DFT results

| Compound | Symmetry | Method | DOS(EF) [per eV per atom] |
|---|---|---|---|
| KRh2As2 | I4/mmm | r²SCAN | 0.29 |
| VPd9Sb2 | P4/mmm | r²SCAN | 0.63 |
| VFeCoRu | Pmmm | r²SCAN | 0.62 |
| ScZrP | Pnma | r²SCAN | 0.63 |